Al3B2P4As (space group Cm), (010) surface, 3.6 Å film / HSE06 / computed bandgap energy 2.38 eV
SrCa2Ga2 (space group P4/mbm) / r2SCAN / bare plasma frequency ωpl 3.18 eV / r.m.s. Fermi speed 4.37 ×10⁵ m/s / electrical resistivity times electron MFP 23.9 ×10⁻¹⁶ Ω m² / ħω_p,min 2.36 eV / maximum plasma frequency 4.37 eV / ρλ product along the best axis 13.0 ×10⁻¹⁶ Ω m²
Bi2O3(SeO4) (space group P1) / r2SCAN shifted to the HSE06 gap / computed excess of the optical onset over the energy gap 0.18 eV / direct-transition absorption onset at α = 10 × 10⁴ cm⁻¹ 2.17 eV / direct-transition absorption coefficient α(589 nm) 5.9 per μm / photovoltaic efficiency limit of a 0.5 μm film from direct optical transitions 22.9 %
cesium silver strontium iodide (Cs2Ag2SrI6) (space group C2/m) / r2SCAN+rVV10 / electric field gradient Vzz at Cs -1.29 ×10²¹ V/m² / EFG asymmetry parameter η at the Cs site 0.40 / absolute value of the nuclear quadrupole coupling constant of cesium 0.107 MHz / highest NQR transition frequency for Cs 0.023 MHz / electric field gradient Vzz at Ag 13.3 ×10²¹ V/m² / EFG asymmetry parameter η at the Ag site 0.24
zirconium tin sulfide (Zr3Sn2S8) (space group C2/m) / r2SCAN+rVV10 / pressure derivative of the band gap -67.4 meV/GPa / computed dE_g/d ln V 3.37 eV / bulk modulus under hydrostatic loading 50.0 GPa
SmCo2Ge2 (space group I4/mmm) / r2SCAN / net magnetic moment excluding 4f moments 0.00 μB per formula unit
rock-salt InN (space group Fm-3m), -0.8% biaxial strain in the (001) plane / PBEsol / E_strained − E_unstrained 1.683 meV per atom / ⟨σ∥⟩ (tension positive) -2.543 GPa
barium samarium platinum oxide (BaSm2PtO5) (space group P4/mbm), (0 0 1) slab, a half layer of O termination above Sm2O, from the bulk band edges / r2SCAN (remark: 4f levels left out) / E_vac − E_VBM 5.54 eV
intermetallic Y3Pd (space group Pnma) / r2SCAN (remark: without LO-TO splitting) / highest-frequency Γ mode without LO–TO splitting 164 cm⁻¹
SrY2Si3O10 (space group P-1) / r2SCAN / κL along the highest-κ direction at 300 K (r2SCAN, BTE) 3.50 W m-1 K-1
intermetallic Pd3Ag4Bi (space group I4/mmm) / r2SCAN / Pd 4d PDOS at EF (states/eV/Pd atom) 0.34 / Ag 4d PDOS at EF (states/eV/Ag atom) 0.057 / Bi 6s PDOS at EF (states/eV/Bi atom) 0.054 / Bi 6p PDOS at EF (states/eV/Bi atom) 0.61
NH4Sn(SO4)F (space group P2_1/c), (0 0 1) slab, HO (out of HO2) termination above O, NS (out of NHS), H (out of NHS), O, 2 H, F, O (out of HO2), Sn, Sn, HO2, F, O, 2 H, O, NHS, NHS, O, 2 H, O, F, HO2 and Sn / r2SCAN+rVV10 / out-of-plane displacement of outer hydrogen atoms (positive away from the slab centre) 0.04 angstrom / out-of-plane displacement of outer oxygen atoms (positive away from the slab centre) -0.21 angstrom
intermetallic Sr2AgMg (space group Amm2) / r2SCAN / lowest zone-center optical phonon frequency (negative if imaginary) 68.32 cm⁻¹
potassium actinium neptunium sulfide (K3Ac3NpS8) (space group R-3m) / r2SCAN+rVV10 / conduction-band effective mass 5.60 m_0
magnesium platinum rhodium oxide (MgPt2RhO6) (space group Cmmm) / r2SCAN / unscreened Drude ħω_p 2.20 eV / minimum unscreened plasma energy over polarizations 0.68 eV / lowest plasmon energy ħω_pl 1.30 eV / width of the transparent region above the plasmon frequency 0.06 eV / solar-weighted absorptance of an optically thick sample 66 % / fraction of daylight transmitted by a 10-nm-thick film 52 %
intermetallic CaMg5Bi4 (space group P-3m1), at 300 K / r2SCAN+rVV10 / phonon thermal conductivity in the a direction inside one 100 nm grain 1.1 W m-1 K-1 / lattice thermal conductivity along the b axis within a single 100 nm grain 1.1 W m-1 K-1 / κL along c in a single 100 nm grain 0.91 W m-1 K-1
hexagonal AlN (10-10)/cubic TiC (100) interface / r2SCAN+rVV10 (remark: this method missed its lab check) / out-of-plane high-frequency dielectric constant of the film 4.20
SrS3 (space group Aea2), (100) surface, ending in S over SrS / r2SCAN+rVV10 / surface energy σ 0.45 J/m2
barium stannate (space group P2_1/m) / HSE06+BSE / lowest direct exciton binding energy 0.856 eV / energy of the lowest optically active exciton 3.448 eV / index of refraction at 589 nm (excitons included) 1.935 [measured: BaSnO3 (cubic perovskite, Pm-3m): refractive index 2.2 (single crystal, at 400 nm)]
Nb3Te2Se2 (space group P6_3/m), randomly substituted solid solution / r2SCAN+rVV10 / mean separation between nearest-neighbor niobium and tellurium atoms 2.83 angstrom / mean separation between nearest-neighbor niobium and selenium atoms 2.70 angstrom
PdPt12Cu3 (space group P4/mmm) / r2SCAN / resistivity–mean free path product along the worst axis 8.41 ×10⁻¹⁶ Ω m²
hafnium manganese silicide (Hf2Mn3Si) (space group P6_3/mmc) / r2SCAN / density ρ 10.11 g/cc / formation energy ΔEcp relative to the most competing phases 49 meV per atom / cohesive energy 4.92 eV atom⁻¹ / density of states at the Fermi energy 0.65 per eV per atom
barium strontium osmium oxide (Ba2SrOsO6) (space group I4/m) / r2SCAN / electronic density of states at the Fermi level N(EF) 0.38 per eV per atom
Cu2Sb on AlGaN2(0001) / r2SCAN with HSE06 band edges (remark: this method failed its lab check) / φBn 1.68 eV / φBp 2.50 eV
barium magnesium bismuth fluoride (BaMgBiF) (space group P4/nmm) / r2SCAN and r2SCAN+rVV10 / static dielectric constant ε0 14.8
(ClOF2)(AsF6) (space group Pna21) / HSE06 / computed bandgap energy 5.83 eV
intermetallic HoMgSn (space group I4/mmm) / r2SCAN / shear elastic modulus 42.8 GPa / modulus of elasticity 105 GPa / ν 0.22 / density ρ 6.79 g/cc / bulk modulus under hydrostatic loading 63.0 GPa / universal anisotropy index A^U 0.63
intermetallic Fe2Co (space group Cmcm) / r2SCAN / spectral position of the reflectivity minimum 440 nm / dip reflectance 50 %
yttrium ruthenium boride (Y3Ru8B6) (space group Fmmm) / r2SCAN / Js 0.043 T / spin polarisation at the Fermi level -21 %
intermetallic CaMg3Ni (space group Cmmm) / r2SCAN / unscreened Drude ħω_p 4.89 eV / minimum unscreened plasma energy over polarizations 4.48 eV / lowest plasmon energy ħω_pl 10.28 eV / plasmonic FOM (−Re ε/Im ε) at 633 nm 0.77 / solar-weighted absorptance of an optically thick sample 29 % / fraction of daylight transmitted by a 10-nm-thick film 29 %
intermetallic PtTi7 (space group Fm-3m) / GFN1-xTB (tight binding) / mean atomic volume 17.7 Å³/atom
barium scandium oxide (Ba4Sc3O10) (space group I4/mmm) / HSE06 / computed bandgap energy 0.00 eV